Simulation summary

crystal; space group; case; functional; remark; defect formation energy with EF halfway between the VBM and CBM [eV]
half-Heusler BiNiSc; -; V_Sc center, growth conditions most conducive to defect formation; r2SCAN with HSE06 band edges; -; 0.75
Sc2MgSe4 spinel; -; Mg_Sc center, growth conditions most conducive to defect formation; r2SCAN with HSE06 band edges; further charges may be stable; 0.26
PbS; Cmcm; S vacancy, in the growth that favours it most; r2SCAN+rVV10 with HSE06 band edges; further charges may be stable; 0.61
CdP4; P21/c; S on P's site, site 4e at 0.26 0.21 0.75, in the growth that favours it most; r2SCAN with HSE06 band edges; further charges may be stable; 1.28
TlSbP2S6; P21; Cl_S center, 2a (0.33, 0.42, 0.0), allowed μi giving the lowest defect ΔHf; r2SCAN+rVV10 with HSE06 band edges; -; 0.67
smirnite (Bi2O5Te); -; Fe_Te center, growth conditions most conducive to defect formation; r2SCAN+rVV10 with HSE06 band edges; -; 2.32
Na2Te2O5; C2/c; O vacancy, site 8f at 0.25 0.25 0.37, in the growth that favours it most; r2SCAN with HSE06 band edges; further charges may be stable; 1.37
In3AgP2Se2; P-4m2; V_Se center, growth conditions most conducive to defect formation; r2SCAN+rVV10 with HSE06 band edges; further charges may be stable; 1.82
SrCuScSe2S; Cmcm; F on Se's site, in the growth that favours it most; r2SCAN with HSE06 band edges; -; 1.49
AlAuSe2; Ibam; F_Se center, growth conditions most conducive to defect formation; r2SCAN+rVV10 with HSE06 band edges; -; 1.91
TaRhSr4O8; Cmmm; F_O center, 4i site at (0, 0.16, 0), under the growth conditions most favorable for the defect; r2SCAN with HSE06 band edges; -; 1.22
Cs2RbGe2Br7; C2/m; Rb vacancy, in equilibrium with the phases into which the crystal would decompose; r2SCAN+rVV10 with HSE06 band edges; -; 0.09
Bi2DyO4I; P4/mmm; I_O center, growth conditions most conducive to defect formation; r2SCAN with HSE06 band edges; -; 4.63
ordered AgIn0.5Al0.5Se2; #82; Er incorporated on the Ag sublattice, site 2a at 0 0 0, in the growth that favours it most; r2SCAN+rVV10 with HSE06 band edges; further charges may be stable; 1.67
Ag2CaSiSe4; I222; H_i center, growth conditions most conducive to defect formation; r2SCAN+rVV10 with HSE06 band edges; -; 0.68
Ba2GeSb4S10; P42/mbc; Sb_Ge center, growth conditions most conducive to defect formation; r2SCAN+rVV10 with HSE06 band edges; -; 0.72
ferroelectric NbLiO3; R3c; Ti_i center, growth conditions most conducive to defect formation; r2SCAN with HSE06 band edges; -; -3.95
In2Se2S; I41md; Se_i center, growth conditions most conducive to defect formation; r2SCAN+rVV10 with HSE06 band edges; further charges may be stable; 0.35
GaLiSi2O6 clinopyroxene; C2/c; N_O center, 8f (0.11, 0.42, 0.14), growth conditions giving the lowest defect formation energy; r2SCAN with HSE06 band edges; The perfect crystal gains by a distortion that a defect or a carrier set off in another calculation, so it is probably unstable at 0 K, and these numbers are for the undistorted form; 1.99
ordered In0.75Al0.25As; P-43m; Pm_In center, growth conditions most conducive to defect formation; r2SCAN+rVV10 with HSE06 band edges; -; 2.02
BeCdSe2; Pna21; Br_Se center, 4a (0.05, 0.6, 0.66), allowed μi giving the lowest defect ΔHf; r2SCAN with HSE06 band edges; further charges may be stable; 0.45
SrMg3TiN4; I41/a; Mg on Sr's site, in the growth that favours it most; r2SCAN with HSE06 band edges; -; 1.71
Bi3LaTe6; P21/m; Bi_Te center, at (0.12, 0.25, 0.48), Wyckoff 2e, for the growth condition that minimizes the defect's E_f; r2SCAN+rVV10 with HSE06 band edges; -; 0.41
CuYOSe; P4/nmm; Y_Cu center, growth conditions most conducive to defect formation; r2SCAN with HSE06 band edges; -; 4.25
Cd2HgMgS4; I-42m; Li_Mg center, growth conditions most conducive to defect formation; r2SCAN+rVV10 with HSE06 band edges; -; 0.36
stannite SnBeCu2S4; -; Mg_Cu center, growth conditions most conducive to defect formation; r2SCAN with HSE06 band edges; further charges may be stable; 0.65
RuPS; P21/c; Se_S center, growth conditions most conducive to defect formation; r2SCAN with HSE06 band edges; -; 0.63
Ba3BO3P; P63/mmc; V_P center, growth conditions most conducive to defect formation; r2SCAN with HSE06 band edges; further charges may be stable; 0.43
AlZnPSe; R3m; V_P center, growth conditions most conducive to defect formation; r2SCAN with HSE06 band edges; further charges may be stable; 3.16
CuY3O6; P-1; Cu_i center, assuming phase equilibrium with the bulk decomposition products; r2SCAN with HSE06 band edges; further charges may be stable; 2.16
2H-SiC; -; B_Si center, growth conditions most conducive to defect formation; r2SCAN with HSE06 band edges; -; 1.31
β-GeSe2; -; Se_Ge center, at (0.16, 0.5, 0.3), Wyckoff 4e, for the growth condition that minimizes the defect's E_f; r2SCAN+rVV10 with HSE06 band edges; further charges may be stable; 1.36